Calculated properties

Ba3Zn3Bi4 (space group #62) by r2SCAN meta-GGA -> D_calc 7.26 g/cm^3, energy relative to competing phases 77 meV per atom, cohesive energy (E_coh) 2.61 eV/atom
In2AlAs3 (space group Cmc21) by r2SCAN+rVV10 -> D_calc 5.10 g/cm^3, energy relative to competing phases 6 meV per atom, cohesive energy (E_coh) 3.47 eV/atom
SrNdAlGeO6 (space group #85) by r2SCAN meta-GGA -> D_calc 6.56 g/cm^3, energy relative to competing phases 20 meV per atom
ZnHfN (space group #25) by r2SCAN meta-GGA -> D_calc 11.14 g/cm^3, energy relative to competing phases 73 meV per atom, cohesive energy (E_coh) 5.41 eV/atom, density of states at the Fermi level 0.19 per eV per atom
ZrV2O6 (space group I4/mmm) by r2SCAN+U -> D_calc 4.11 g/cm^3, energy relative to competing phases 158 meV per atom
amorphous Se-S-Ge-Ag (22 at.% S, 20 at.% Ge and 11 at.% Ag, balance Se) by r2SCAN+rVV10 (remark: a learned potential made the glass) -> material density 4.375 g/cm^3, elastic modulus (E) 19.461 GPa, average coordination number Z 2.913, average bond length 2.428 Å, energy of formation ΔEf -0.111 eV/atom
amorphous Al56B44 oxynitride with 10% N by r2SCAN+rVV10 (remark: a learned potential made the glass) -> material density 2.623 g/cm^3, elastic modulus (E) 112.327 GPa, average cation coordination number 3.921, average bond length 1.677 Å, energy of formation ΔEf -2.704 eV/atom
Ba4CaGe (space group #129) by r2SCAN meta-GGA -> D_calc 3.71 g/cm^3, cohesive energy (E_coh) 2.60 eV/atom, density of states at the Fermi level 0.60 per eV per atom
Tb3InC (space group #221) by r2SCAN meta-GGA -> D_calc 8.33 g/cm^3, density of states at the Fermi level 0.093 per eV per atom
MgScWO4 (space group #74) by r2SCAN meta-GGA -> D_calc 6.620 g/cm^3, avg. NN distance rNN 1.987 Å, lattice constant a 5.579 Å, cell length b 6.415 Å, c 8.888 Å, average distance from W to its 6 nearest neighbors 2.112 Å
amorphous Hf59Y27Al9La5 oxynitride with 12% N by r2SCAN+rVV10 (remark: a learned potential made the glass) -> material density 7.789 g/cm^3, elastic modulus (E) 138.489 GPa, average cation coordination number 6.162, average bond length 2.173 Å, energy of formation ΔEf -3.466 eV/atom
Zr4N3Cl2 (space group #164) by r2SCAN+D4 -> D_calc 5.86 g/cm^3, density of states at the Fermi level 0.487 per eV per atom
NiFe2F8 (space group #5) by r2SCAN+U -> D_calc 3.52 g/cm^3, energy relative to competing phases 47 meV per atom
wolframite-type ScTaO4 by r2SCAN meta-GGA -> D_calc 6.89 g/cm^3, energy relative to competing phases -71 meV per atom, cohesive energy (E_coh) 7.37 eV/atom
TiWN3 (space group #129) by r2SCAN meta-GGA -> D_calc 6.18 g/cm^3, cohesive energy (E_coh) 6.29 eV/atom, density of states at the Fermi level 0.19 per eV per atom
amorphous zirconium niobium oxide (Zr0.61Nb0.39O2.195) by r2SCAN+rVV10 (remark: a learned potential made the glass) -> material density 5.20 g/cm^3